Compound & Space group & System & Theory & Remark & Result \\
\hline
monoclinic Tl$_3$InTeSe$_3$ & No. 8 & temperature: 600, bands: hse06, carriers: electrons, doping: 19 & strained cells' levels (r2SCAN, without spin-orbit coupling) & - & electrons' deformation potential 1.1 eV \\
cubic ScZrFeRu & No. 216 & ruthenium-99 Mössbauer spectra & DFT (r2SCAN) & - & isomer shift against Ru metal (Ru) 0.06 mm/s; quadrupole coupling (Ru) 0.00 mm/s \\
tetragonal ZnBeTe$_2$ & No. 122 & (101) facet, half a plane of Te termination above Zn, from the bulk band edges & hybrid DFT (HSE06) & - & surface electron affinity 3.35 eV \\
Mg4SnGeO8 & F-43m & - & DFT (PBEsol) & doubtful & hole mass (harmonic mean over directions) 0.825 m_e \\